Computed values

AlCu2Ta (space group Cmmm) by r2SCAN meta-GGA -> unit cell volume 110.0 Å³, number of formula units Z 2, volume per atom 13.74 Å³
InMoO4 (space group Cmmm) by r2SCAN meta-GGA -> cell volume (Z = 2) 144.4 Å³
K2AgIrCl6 (space group P-3m1) by r2SCAN+rVV10 -> unit cell volume 265.7 Å³, number of atoms in the cell 10
Sr5Si7 (space group P-62m) by r2SCAN meta-GGA -> unit-cell volume (12 atoms) 305.6 Å³, volume per atom 25.47 Å³
aluminum arsenate (space group I-4) by r2SCAN meta-GGA -> unit cell volume (Z = 2) 196.4 Å³, volume per atom 16.36 Å³
Cu2MgGeTe2Se2 (space group Fmm2) by HSE06 hybrid DFT -> unit cell volume 819.3 Å³, number of atoms in the cell 32
hexagonal zirconium monoxide (space group P-62m) by r2SCAN meta-GGA -> unit cell volume 77.21 Å³, number of formula units Z 3
Pt8Ho2B (space group Pm) by r2SCAN meta-GGA -> volume of the conventional unit cell (11 atoms) 178.2 Å³
Ni4RuHf (space group F-43m) by PET-OMat-S (machine-learned potential) -> unit cell volume 304.0 Å³, number of atoms in the cell 24
eta-Ta2N3 by r2SCAN meta-GGA -> unit cell volume 199.0 Å³, number of atoms in the cell 20, volume per atom 9.950 Å³
TaInF8 (space group Cmmm) by r2SCAN+rVV10 -> conventional cell volume 259.2 Å³, number of formula units Z 2
CN (space group P63mc) by r2SCAN meta-GGA -> unit-cell volume (4 atoms) 25.89 Å³
Mn2SbTe (space group P-6m2) by r2SCAN meta-GGA -> unit-cell volume (4 atoms) 93.60 Å³, volume per atom 23.40 Å³
AlCuW (space group Fmmm) by r2SCAN+rVV10 -> unit-cell volume 338.0 Å³, number of formula units Z 8
Ga2Nb2Ti4Hf (space group I4/mmm) by r2SCAN meta-GGA -> conventional cell volume (Z = 2) 310.9 Å³
zirconium monosulfide (space group P4/nmm) by GGA-PBEsol -> cell volume V (Z = 2) 69.12 Å³, volume per atom 17.28 Å³
HfSiO4 (space group I41md) by GGA-PBE -> cell volume 248.1 Å³, number of formula units Z 4
In4IrCa (space group Pmma) by r2SCAN meta-GGA -> cell volume V (Z = 2) 278.0 Å³
HfZrLiZn (space group P4mm) by GGA-PBEsol -> volume of the unit cell (Z = 1) 70.44 Å³
Al2InAs3 (space group P3m1) by GFN1-xTB (tight binding) -> conventional cell volume 138.8 Å³, number of atoms in the cell 6
antifluorite Be2Si by TM -> volume of the unit cell (12 atoms) 143.5 Å³
ZnCs2F5 (space group P4/mmm) by r2SCAN meta-GGA -> cell volume V 170.8 Å³, number of formula units Z 1
In3AuNi2Y3 (space group P-62m) by r2SCAN meta-GGA -> volume of the conventional unit cell (Z = 1) 189.8 Å³
Al4Te2SeS (space group P3m1) by PBEsol+D3 -> volume of the unit cell 213.5 Å³, number of formula units Z 1, volume per atom 26.69 Å³